First-principles data

AK13 gives In2Al3As2Sb3 in Imm2, orthorhombic an electron effective mass of 0.12 m₀.

DFT (r2SCAN) predicts that Na2Mn2TiS6 in C2/m has an electron effective mass of 2.70 m₀.

DFT (r2SCAN) predicts that Pr2Mn3Sb4S12 in P-1, triclinic has an electron effective mass of 0.64 m₀.

r²SCAN+rVV10 predicts that CsAuSnS3 in C2/m, monoclinic has an electron effective mass of 0.48 m₀.

DFT (r2SCAN) gives LaIrSe3 in Pnma, orthorhombic an electron effective mass of 0.68 m₀.

r²SCAN+rVV10 predicts that Bi2AlS4Br in C2/m, monoclinic has an electron effective mass of 0.45 m₀.

r²SCAN+rVV10 predicts that Ga2Se3 (gallium(III) selenide) in C2/m, monoclinic has an electron effective mass of 0.32 m₀.

DFT (r2SCAN) predicts that Ca3Ag2Si4O14 in C2/c, monoclinic has an electron effective mass of 11.00 m₀.